Computed values

Crystal & Space group & Case & Method & Result \\
\hline
tetragonal ordered Sr0.8Ca0.2O & I4/m & (001) face, top layer Sr4CaO5, then Sr4CaO5, from the bulk band edges & hybrid DFT (HSE06) & E_vac − E_CBM -0.2 eV \\
rhombohedral GeP3 & R-3m & - & DFT (r2SCAN) & plasma frequency along the a axis 3.9 eV; ħω_p,c 5.2 eV \\
tetragonal Mg30TiVO32 & P4/mmm & - & r2SCAN+U & principal EFG component Vzz at the Ti site -5.40 ×10²¹ V/m²; η of the EFG at Ti 0.22; absolute value of eQV_zz/h at the titanium nucleus 32.2 MHz; frequency of the uppermost Ti NQR line 6.88 MHz; principal EFG component Vzz at the V site -1.33 ×10²¹ V/m²; η of the EFG at V 0.15 \\
monoclinic Lu2Ti2O7 & C2/m & -1.5% uniaxial strain parallel to [001] & r2SCAN+SOC & strain energy 1.280 meV per atom; uniaxial stress (tension positive) -1.902 GPa \\
Ba2SnZr3O9 & P4/mmm & - & DFT (r2SCAN) & cell volume per atom 15 A^3/atom \\
rock salt RbH & - & Cd-on-Rb substitution (Cd_Rb), at the chemical potentials of the host's decomposition phases & r2SCAN+rVV10 with HSE06 band edges & energy of defect formation with the Fermi level at the gap centre 1.01 eV \\
Mo3Ir & Pm-3n & - & DFT (r2SCAN) & unscreened intraband plasma energy 4.51 eV; lowest plasmon energy 10.84 eV; localized surface plasmon resonance quality factor −ε1/ε2 at 633 nm 0.35; solar absorptance of an opaque sample 28 %; light transmittance τv of a 10 nm layer 11 %; mean imaginary part of the interband dielectric function from 800 to 2500 nm 90 \\
tetragonal LaAcO2Te & I4mm & - & DFT (r2SCAN) & rms atomic displacement of lanthanum per Cartesian direction at 0 K 0.034 Å; rms atomic displacement of actinium per Cartesian direction at 0 K 0.030 Å; rms atomic displacement of oxygen per Cartesian direction at 0 K 0.058 Å; rms atomic displacement of tellurium per Cartesian direction at 0 K 0.041 Å \\